[r²SCAN] Gd3Co11B4 (P6/mmm): boron electric field gradient (V_zz) = -0.21 ×10²¹ V/m², EFG asymmetry (B) = 0.00, magnitude of the B quadrupole coupling constant = 0.203 MHz, highest nuclear quadrupole resonance frequency of boron = 0.102 MHz
[r²SCAN+rVV10] C₁₃H₁₄ClN₅ (#2): C11 = 29.9 GPa, C12 = 8.1 GPa, C13 = 10.2 GPa, C22 = 15.5 GPa, C23 = 9.8 GPa, C33 = 25.9 GPa
[r²SCAN] (061) LaRuSi₂ surface (#63): surface energy σ = 1.34 J m⁻²
[r²SCAN] (111) full-Heusler Ni₂NbGa surface, Ni-terminated, with Nb beneath: E_vac − E_F = 4.70 eV
[r²SCAN] La3Cu4Au2 (C2/m): bulk modulus = 78 GPa
[HSE06] NaZn₂GaTe₄ (#121): double refraction at 248 nm calculated from HSE06 hybrid-functional bands = 0.197, n(248 nm, HSE06) = 2.83
[HSE06] HfZrO4 (Pc), Y on Zr's site next to Y on Zr's site, an ordered alloy: spin magnetic moment in the 0 charge state = 0 μ_B, spin magnetic moment in the -2 charge state = 0 μ_B
[r²SCAN+rVV10] HoInSe₂ (#166): ab-plane effective electron mass = 0.55 m₀, electron mass parallel to the c-axis = 2.1 m₀